Calculated properties

Compound, Space group, Method, Remark, Result
HoCdMnScO6, P21, r2SCAN+U, 4f moments left out, highest magnetic moment on any atom 2.60 μ_B; saturation magnetic polarisation J_s 0.00 T; energy gain of the FM state over the most stable alternative spin configuration -3 meV per magnetic atom
Fe8O9(OH)6, Pm, r2SCAN+U+rVV10, -, highest magnetic moment on any atom 3.95 μ_B; saturation magnetic polarisation J_s 0.00 T; energy gain of the FM state over the most stable alternative spin configuration -169 meV per magnetic atom
zirconium iron nitride Zr3FeN, Cmcm, r²SCAN, -, highest magnetic moment on any atom 2.08 μ_B; saturation magnetic polarisation J_s 0.00 T; unsigned degree of spin polarisation at E_F 0.00 %; energy gain of the FM state over the most stable alternative spin configuration -72 meV per magnetic atom
CoBTe3, P-3, r2SCAN+rVV10, -, highest magnetic moment on any atom 0.99 μ_B; saturation magnetic polarisation J_s 0.00 T; unsigned degree of spin polarisation at E_F 0.00 %; energy gain of the FM state over the most stable alternative spin configuration -19 meV per magnetic atom
GdMg11TiSi11O36, Pm, r²SCAN, the magnetic order is undecided, highest magnetic moment on any atom 6.80 μ_B; saturation magnetic polarisation J_s 0.14 T; energy gain of the FM state over the most stable alternative spin configuration -6 meV per magnetic atom
MnAlSi2, P21/m, r²SCAN, the magnetic order is undecided, highest magnetic moment on any atom 2.33 μ_B; saturation magnetic polarisation J_s 0.00 T; unsigned degree of spin polarisation at E_F 0.00 %; energy gain of the FM state over the most stable alternative spin configuration -3 meV per magnetic atom
beryllium cobalt sulfide Be3CoS4, I-42m, r²SCAN, -, highest magnetic moment on any atom 2.30 μ_B; saturation magnetic polarisation J_s 0.00 T; energy gain of the FM state over the most stable alternative spin configuration -23 meV per magnetic atom
Sc2HCl2, P-3m1, r²SCAN, the magnetic order is undecided, highest magnetic moment on any atom 0.12 μ_B; saturation magnetic polarisation J_s 0.07 T; unsigned degree of spin polarisation at E_F 81 %